Computed values

Compound	Symmetry	Functional	Result
Ti<sub>5</sub>C<sub>4</sub>O	R-3m, #166	r2SCAN meta-GGA	unit cell volume (hexagonal axes) 303.0 Å³; number of atoms in the cell 30; volume per atom 10.10 Å³
NaCaBe2F7	Pna21	r²SCAN0	unit cell volume (44 atoms) 535.0 Å³
AgCuSb	F-43m	DFT (PBEsol)	unit cell volume (12 atoms) 227.5 Å³
potassium aluminum gallium oxide (K<sub>3</sub>AlGa<sub>2</sub>O<sub>6</sub>)	C2/m, #12	r2SCAN meta-GGA	unit cell volume 282.2 Å³; number of atoms in the cell 24; volume per atom 11.76 Å³
PdSnTe<sub>3</sub>Se	P3m1, #156	r2SCAN meta-GGA	unit cell volume 162.3 Å³; number of formula units Z 1
tin oxide (SnO<sub>2</sub>)	C2/m, #12	r2SCAN meta-GGA	unit cell volume 230.0 Å³; number of atoms in the cell 18
Ho-Nd-Ni-Al compound Ho<sub>2</sub>NdNiAl<sub>11</sub>	Imm2, #44	DFT (PBE)	unit cell volume 578.1 Å³; number of atoms in the cell 30; volume per atom 19.27 Å³
La-Mg-Ni-In compound LaMg<sub>2</sub>NiIn<sub>2</sub>	Cmcm, #63	r2SCAN meta-GGA	unit cell volume (24 atoms) 542.6 Å³; volume per atom 22.61 Å³